Calculated properties

Q: What does r2SCAN with HSE06 band edges give for a boron-for-tin substitution in Heusler SnTiRu$_{2}$ (at the allowed chemical potentials that minimize its formation energy)?
A: The formation energy with Fermi level at valence band top (charge 0) is 1.90 eV and the formation energy with Fermi level at valence band top (charge -1) is 1.90 eV.

Task: estimate the r2SCAN with HSE06 band edges result for a fluorine-for-oxygen substitution in lithium indium molybdenum oxide (LiInMo$_{3}$O$_{8}$) [P3m1, trigonal] (3d (0.16, 0.84, 0.78), growth limit minimizing the defect's ΔH$_{f}$) (remark: further charges may be stable).
Answer: formation energy with Fermi level at valence band top (charge +1) -1.03 eV

Q: What does r2SCAN with HSE06 band edges give for interstitial scandium in potassium scandium oxide (KScO$_{2}$) [R$\bar{3}$m, rhombohedral] (at the allowed chemical potentials that minimize its formation energy) (remark: further charges may be stable)?
A: The formation energy with Fermi level at valence band top (charge +3) is -4.22 eV, the formation energy with Fermi level at valence band top (charge +2) is -0.04 eV and the formation energy with Fermi level at valence band top (charge +1) is 3.57 eV.

Q: What does r2SCAN+rVV10 with HSE06 band edges give for F on Te's site in wurtzite ZnTe [P63mc] (in the growth that favours it most)?
A: The formation energy with Fermi level at valence band top (charge +1) is 0.85 eV, the formation energy with Fermi level at valence band top (charge 0) is 2.58 eV and the formation energy with Fermi level at valence band top (charge -1) is 3.28 eV.

Task: estimate the r2SCAN with HSE06 band edges result for a fluorine-for-sulfur substitution in HgAg$_{2}$SiS$_{4}$ [I$\bar{4}$2m, tetragonal] (at the allowed chemical potentials that minimize its formation energy).
Answer: formation energy with Fermi level at valence band top (charge +1) -0.12 eV, formation energy with Fermi level at valence band top (charge 0) 1.36 eV and formation energy with Fermi level at valence band top (charge -1) 2.11 eV

Q: What does r2SCAN+rVV10 with HSE06 band edges give for a chlorine-for-oxygen substitution in C$_{17}$H$_{15}$N$_{3}$O$_{4}$S [P$\bar{1}$, triclinic] (Wyckoff position 2i (0.48, 0.56, 0.74), chemical potentials set by the decomposition products)?
A: The formation energy with Fermi level at valence band top (charge -1) is 3.90 eV.

Q: What does r2SCAN with HSE06 band edges give for an oxygen-site vacancy in SnBaGe$_{3}$O$_{9}$ [P$\bar{6}$c2, hexagonal] (lattice site 6k, frac. coords. 0.4 0.27 0.25, growth environment most conducive to this defect) (remark: further charges may be stable; The perfect crystal gains by a distortion that a defect or a carrier set off in another calculation, so it is probably unstable at 0 K, and these numbers are for the undistorted form)?
A: The formation energy with Fermi level at valence band top (charge +1) is -0.91 eV and the formation energy with Fermi level at valence band top (charge 0) is 0.61 eV.

Q: What does r2SCAN with HSE06 band edges give for interstitial selenium in Zn$_{5}$TeSe$_{4}$ [I$\bar{4}$m2, tetragonal] (at the allowed chemical potentials that minimize its formation energy)?
A: The formation energy with Fermi level at valence band top (charge +1) is 2.24 eV, the formation energy with Fermi level at valence band top (charge 0) is 2.55 eV, the formation energy with Fermi level at valence band top (charge -1) is 5.58 eV and the formation energy with Fermi level at valence band top (charge -2) is 7.30 eV.